crystal; space group; theory; remark; result
C2H2KN5O2; P21/c; r²SCAN+rVV10; -; "gap slope with pressure -65.2 meV/GPa; calculated gap slope with log volume 1.11 eV; calculated least direct gap slope with log volume 1.06 eV; hydrostatic bulk modulus 17.1 GPa"
Zn3Mg3As4; Cm; r2SCAN; -; "gap slope with pressure 50.8 meV/GPa; calculated gap slope with log volume -2.88 eV; calculated least direct gap slope with log volume -2.88 eV; hydrostatic bulk modulus 56.8 GPa"
GaInCuAgTe4; I-4; r²SCAN+rVV10; -; "gap slope with pressure 69.6 meV/GPa; calculated gap slope with log volume -3.54 eV; calculated least direct gap slope with log volume -3.54 eV; hydrostatic bulk modulus 50.8 GPa"
wurtzite-stannite CdCu2GeSe4; -; r2SCAN; -; "gap slope with pressure 52.5 meV/GPa; calculated gap slope with log volume -3.32 eV; calculated least direct gap slope with log volume -3.32 eV; hydrostatic bulk modulus 63.1 GPa"
Ti2MgCaO6; R3; r2SCAN; -; "gap slope with pressure 5.0 meV/GPa; calculated gap slope with log volume -0.77 eV; calculated least direct gap slope with log volume -0.70 eV; hydrostatic bulk modulus 155 GPa"
C12H10Li2O6; C2/c; r²SCAN+rVV10; -; "gap slope with pressure -66.2 meV/GPa; calculated gap slope with log volume 1.55 eV; calculated least direct gap slope with log volume 1.55 eV; hydrostatic bulk modulus 23.4 GPa"
PdFeF6; R-3; r²SCAN+U; -; "gap slope with pressure 1.2 meV/GPa; calculated gap slope with log volume -0.04 eV; calculated least direct gap slope with log volume 0.10 eV; log moment slope with log volume -0.03; hydrostatic bulk modulus 30.5 GPa"
ZrCrBa2O6; I4/mmm; r²SCAN+U; -; "gap slope with pressure -0.6 meV/GPa; calculated gap slope with log volume 0.10 eV; calculated least direct gap slope with log volume 0.10 eV; log moment slope with log volume 0.60; hydrostatic bulk modulus 170 GPa"
CaBa3Sb2O9; C2/c; r2SCAN; -; "gap slope with pressure 68.8 meV/GPa; calculated gap slope with log volume -7.01 eV; calculated least direct gap slope with log volume -7.01 eV; hydrostatic bulk modulus 102 GPa"
Ca10As6O24Se; P-3; r2SCAN; -; "gap slope with pressure 51.9 meV/GPa; calculated gap slope with log volume -4.27 eV; calculated least direct gap slope with log volume -4.38 eV; hydrostatic bulk modulus 82.1 GPa"
Ti5Ba2O9; Pmm2; r²SCAN+U; -; "gap slope with pressure -3.1 meV/GPa; calculated gap slope with log volume 0.52 eV; calculated least direct gap slope with log volume 1.92 eV; log moment slope with log volume 1.93; hydrostatic bulk modulus 165 GPa"
Fe4SrBaO8; P-31m; r²SCAN+U; -; "gap slope with pressure 1.1 meV/GPa; calculated gap slope with log volume -0.10 eV; calculated least direct gap slope with log volume -0.07 eV; log moment slope with log volume 0.11; hydrostatic bulk modulus 94.7 GPa"
AlAgP2O7; P21/c; r2SCAN; -; "gap slope with pressure 10.6 meV/GPa; calculated gap slope with log volume -1.17 eV; calculated least direct gap slope with log volume -1.38 eV; hydrostatic bulk modulus 110 GPa"
NaY(PO4)F; C2/m; r2SCAN; -; "gap slope with pressure 58.4 meV/GPa; calculated gap slope with log volume -6.64 eV; hydrostatic bulk modulus 114 GPa"
V(SO4)2; P1; r²SCAN+U; -; "gap slope with pressure 42.1 meV/GPa; calculated gap slope with log volume -1.57 eV; log moment slope with log volume 0.41; hydrostatic bulk modulus 37.2 GPa"
Mg2CaAsN; P4/mmm; r2SCAN; -; "gap slope with pressure 43.6 meV/GPa; calculated gap slope with log volume -3.58 eV; calculated least direct gap slope with log volume -3.58 eV; hydrostatic bulk modulus 82.2 GPa"
PrOI; P4/nmm; r²SCAN+rVV10; 4f levels left out; "gap slope with pressure -15.5 meV/GPa; calculated gap slope with log volume 0.39 eV; calculated least direct gap slope with log volume 3.03 eV; hydrostatic bulk modulus 24.9 GPa"
Ta2Ba2S7; C2/m; r²SCAN+rVV10; -; "gap slope with pressure -173 meV/GPa; calculated gap slope with log volume 2.60 eV; calculated least direct gap slope with log volume 2.61 eV; hydrostatic bulk modulus 15.1 GPa"
Ba6Na2Si4O15; P21/c; r2SCAN; -; "gap slope with pressure 40.6 meV/GPa; calculated gap slope with log volume -3.33 eV; calculated least direct gap slope with log volume -3.43 eV; hydrostatic bulk modulus 82.1 GPa"
CrMgN2; P63/mmc; r2SCAN; -; "gap slope with pressure -11.8 meV/GPa; calculated gap slope with log volume 2.47 eV; calculated least direct gap slope with log volume 0.70 eV; log moment slope with log volume 5.74; hydrostatic bulk modulus 210 GPa"
CoC8O4F4·4H2O; P-1; r²SCAN+U+rVV10; -; "gap slope with pressure -175 meV/GPa; calculated gap slope with log volume 3.99 eV; calculated least direct gap slope with log volume 4.41 eV; log moment slope with log volume -0.01; hydrostatic bulk modulus 22.9 GPa"
Ba6TeS5; C2/m; r²SCAN+rVV10; -; "gap slope with pressure -45.2 meV/GPa; calculated gap slope with log volume 1.95 eV; calculated least direct gap slope with log volume 2.21 eV; hydrostatic bulk modulus 43.2 GPa"
FeGaB2O6; R-3; r²SCAN+U; -; "gap slope with pressure 13.6 meV/GPa; calculated gap slope with log volume -2.70 eV; calculated least direct gap slope with log volume -2.54 eV; log moment slope with log volume 0.01; hydrostatic bulk modulus 199 GPa"
CrCo3Mg2S8; R-3m; r2SCAN; -; "gap slope with pressure -6.3 meV/GPa; calculated gap slope with log volume 0.63 eV; calculated least direct gap slope with log volume 0.54 eV; log moment slope with log volume 0.32; hydrostatic bulk modulus 100 GPa"
PaHSe2; R3m; r²SCAN+rVV10; -; "gap slope with pressure -59.5 meV/GPa; calculated gap slope with log volume 1.85 eV; calculated least direct gap slope with log volume 1.57 eV; hydrostatic bulk modulus 31.1 GPa"
Li4SeO5; C2/c; r2SCAN; -; "gap slope with pressure 42.5 meV/GPa; calculated gap slope with log volume -3.18 eV; calculated least direct gap slope with log volume -3.23 eV; hydrostatic bulk modulus 74.9 GPa"
LaOBr; P4/nmm; r2SCAN; -; "gap slope with pressure -95.7 meV/GPa; calculated gap slope with log volume 2.62 eV; calculated least direct gap slope with log volume 2.62 eV; hydrostatic bulk modulus 27.4 GPa"
Sr2CaF6; Immm; r2SCAN; -; "gap slope with pressure 68.4 meV/GPa; calculated gap slope with log volume -5.38 eV; calculated least direct gap slope with log volume -5.53 eV; hydrostatic bulk modulus 78.7 GPa"
GaBiO3; P4mm; r2SCAN; -; "gap slope with pressure 6.5 meV/GPa; calculated gap slope with log volume -0.70 eV; calculated least direct gap slope with log volume 0.80 eV; hydrostatic bulk modulus 108 GPa"
Sr2HoRuO6; P21/c; r2SCAN; "4f levels left out; 4f moments left out"; "gap slope with pressure -4.8 meV/GPa; calculated gap slope with log volume 0.74 eV; calculated least direct gap slope with log volume 0.64 eV; log moment slope with log volume 0.11; hydrostatic bulk modulus 154 GPa"
ScYBa2O5; Cmc21; r2SCAN; -; "gap slope with pressure -10.4 meV/GPa; calculated gap slope with log volume 0.60 eV; calculated least direct gap slope with log volume 1.32 eV; hydrostatic bulk modulus 57.5 GPa"
MnCu2SiSe4; I-42m; r2SCAN; -; "gap slope with pressure 44.3 meV/GPa; calculated gap slope with log volume -3.01 eV; calculated least direct gap slope with log volume -3.01 eV; log moment slope with log volume 0.09; hydrostatic bulk modulus 68.1 GPa"